DFT results

GGA-PBE predicts that NaBr$_2$F in No. 123 has a conventional cell volume (4 atoms) of 99.85 Å³.
GGA-PBEsol gives RuCo$_4$Si$_5$ in No. 123 a conventional cell volume (10 atoms) of 108.0 Å³.
r²SCAN predicts that Mn2ZnAl in P4/mmm has a conventional cell volume (4 atoms) of 54.49 Å³ and a volume per atom of 13.62 Å³.
r²SCAN+rVV10 predicts that TiNBr (titanium nitride bromide) in No. 166 has a conventional cell volume (hexagonal axes, 18 atoms) of 290.8 Å³.